Calculated properties

When Bi on Ti's site in amorphous TiO2 (mean over sites) is calculated with r²SCAN (remark: the same calculation in HSE06 failed its lab check; a learned potential made the glass), the transition level above valence band (+1/0) is 1.46 eV, the transition level above valence band (0/-1) is 0.85 eV, the transition level above valence band (-1/-2) is 2.93 eV and the transition level above valence band (+1/-1) is 1.16 eV.

When La5TaN6 in C2/m is calculated with r²SCAN (remark: metallic, and in good metals electrons carry most of the heat), the bulk over shear modulus is 1.93, the longitudinal sound speed is 5.55 km/s, the transverse sound speed is 3.07 km/s, the mean sound speed is 3.42 km/s, the Debye temperature is 400 K and the minimum lattice thermal conductivity is 1.0 W/(m K).

When B_i diffusion in SrTiO3 (tetragonal, charge state +3) is calculated with r²SCAN (remark: this method missed its lab check), the migration barrier (in all three dimensions) is 1.87 eV.

We ran r2SCAN+rVV10 on a vanadium-on-Mn substitution in MnPd5S in P4/mmm (on 1 of 4 sublattice sites) and found that its substitution energy is 0.69 eV.

When YCuAuIn in F-43m is calculated with r²SCAN, the unscreened plasma energy of free electrons is 5.29 eV, the lowest plasmon is 12.56 eV, the plasmonic quality −ε1/ε2 at 633 nm is 0.52, the sunlight absorbed by an opaque piece is 38 %, the daylight through a 10 nm film is 27 % and the mean interband ε2 from 800 to 2500 nm is 28.

When FePd5Te in P4/mmm is calculated with r²SCAN, the states at the Fermi level per eV per atom of its element (Fe 3d) is 1.17, the states at the Fermi level per eV per atom of its element (Pd 4d) is 0.32, the states at the Fermi level per eV per atom of its element (Te 5s) is 0.073 and the states at the Fermi level per eV per atom of its element (Te 5p) is 0.51.

We ran r2SCAN with HSE06 band edges on a vacant O site in Rb4ThMo4O16 in C2/c (8f site at (0.18, 0.29, 0.08), most favorable growth conditions for the defect) (remark: further charges may be stable) and found that its formation energy with Fermi level at valence band top (charge +2) is -4.54 eV, its formation energy with Fermi level at valence band top (charge +1) is -1.43 eV and its formation energy with Fermi level at valence band top (charge 0) is 2.70 eV.

We ran r²SCAN on YMgZr in Pmmn and found that its width of hyperbolic range is 0.00 eV and its mean interband ε2 from 800 to 2500 nm is 48.

When F on O's site in Bi2Al4O9 in Pbam (site 4g at 0.14 0.07 0) is calculated with r2SCAN with HSE06 band edges (remark: further charges may be stable), the transition level above valence band (+1/0) is 3.54 eV and the transition level below conduction band (+1/0) is 0.56 eV.

We ran PET-OMAD-S (machine-learned potential) on ZnBAlS4 in I-4 and found that its energy of formation is -0.77 eV/atom.

When TlMnInF6 in P-31c is calculated with r2SCAN+U shifted to the HSE06 gap, the onset of direct absorption at 1 per μm is 5.09 eV, the computed onset above band gap is 0.81 eV, the onset of direct absorption at 10 per μm is 6.20 eV, the direct absorption at 589 nm is 0.00 per μm and the efficiency of an ideal solar cell 0.5 μm thick by direct absorption is 0.0 %.

When La2CrSbO7 in Imma is calculated with r2SCAN+U, the quadrupole coupling size (Sb) is 153 MHz and the highest NQR line (Sb) is 45.6 MHz.

When Zn2Ga5 in R-3m is calculated with r²SCAN, the computed band gap is 0.00 eV.

We ran r²SCAN on SrCa2V2O8 in R-3 and found that its field gradient Vzz (Sr) is -11.3 ×10²¹ V/m², its field gradient's asymmetry (Sr) is 0.00, its quadrupole coupling size (Sr) is 83.0 MHz, its highest NQR line (Sr) is 13.8 MHz, its field gradient Vzz (Ca) is -2.19 ×10²¹ V/m² and its field gradient's asymmetry (Ca) is 0.00.

We ran r²SCAN on BaPt3Ga2 in P6/mmm and found that its states at the Fermi level is 0.27 per eV per atom.

We ran r2SCAN+U shifted to the HSE06 gap on MgFeTeO6 in P312 and found that its computed onset above band gap is 0.12 eV, its onset of direct absorption at 10 per μm is 2.07 eV, its direct absorption at 589 nm is 10 per μm and its efficiency of an ideal solar cell 0.5 μm thick by direct absorption is 20.4 %.

When the hexagonal WS2(0001)/cubic ZnS(110) heterojunction is calculated with r2SCAN+rVV10 with HSE06 band edges, the valence offset (film less substrate) is 1.45 eV and the conduction offset (film less substrate) is -0.446 eV.

When Ba2IrAu3Sn4 in P-4m2 is calculated with r²SCAN, the unscreened plasma energy of free electrons is 4.45 eV, the least unscreened plasma energy over polarisations is 2.70 eV, the lowest plasmon is 11.42 eV, the plasmonic quality −ε1/ε2 at 633 nm is 0.64, the sunlight absorbed by an opaque piece is 40 % and the daylight through a 10 nm film is 39 %.

We ran r2SCAN+rVV10 on SeICl in P1 and found that its volume is 35.8 Å³/atom.

When GaSiSe3 in C2/m is calculated with r2SCAN+rVV10 shifted to the HSE06 gap, the refractive index at 589 nm (at 18° from a) is 2.74, the refractive index at 589 nm (at 27° from c) is 2.97 and the refractive index at 589 nm (along b) is 2.99.

When Rb5TbO4 in Pmmn is calculated with r2SCAN+rVV10 (remark: 4f moments left out), the net moment is 0.00 μB/atom.

When ScPdAuAl in F-43m is calculated with r²SCAN, the absorption of a small sphere in water (400 to 700 nm) is 28 μm²/μm³ and the absorption of a small sphere in water (700 to 1350 nm) is 4.0 μm²/μm³.

When ordered AlP0.5As0.5 in P4/mmm is calculated with r2SCAN+D3(BJ), the energy of formation is -0.32 eV/atom.

We ran r2SCAN+rVV10 on K2TlCdCl5 in Immm and found that its energy above hull is 57 meV/atom, its cohesive energy is 3.08 eV/atom, its density is 3.55 g/cm³ and its formation energy with spin-orbit coupling is -1.711 eV/atom.

When AgAu2VSe4 in P-42m is calculated with AM05+U (remark: doubtful), the mean electron mass is 2.02 m_e.

When Ca2TiGeO6 in P4/mmm is calculated with r²SCAN, the energy above hull is 67 meV/atom, the cohesive energy is 5.90 eV/atom and the density is 4.52 g/cm³.

When In2B3P4Sb in Cm is calculated with PET-MAD-S 1.6 (machine-learned potential) (remark: without LO-TO splitting), the top optical phonon is 700 cm-1.

We ran r²SCAN on SrPd2In2 in I4/mmm and found that its mean Bader charge (Sr) is 1.43 e, its mean Bader charge (Pd) is -0.89 e and its mean Bader charge (In) is 0.18 e.

We ran r2SCAN+U on Li2CeMoF8 in P-1 and found that its quadrupole coupling size (Mo) is 2.83 MHz and its highest NQR line (Mo) is 0.754 MHz.

When Cs2RbAsF6 in Fm-3m (under uniaxial strain of +1.6% in the [110] direction) is calculated with r²SCAN, the lowest optical phonon at the zone centre (negative if imaginary) is -78.19 cm⁻¹.

We ran r²SCAN on AuAl7 in Fm-3m and found that its shear modulus is 52.7 GPa, its Young's modulus is 135 GPa, its Poisson ratio is 0.28, its density is 5.04 g/cm³, its hydrostatic bulk modulus is 104 GPa and its universal anisotropy index is 0.01.

When TiNbCo5Ni in Pmm2 (on the lattice of TiNbCo5Al) is calculated with r²SCAN (remark: doubtful), the net moment is 0.46 μB/atom.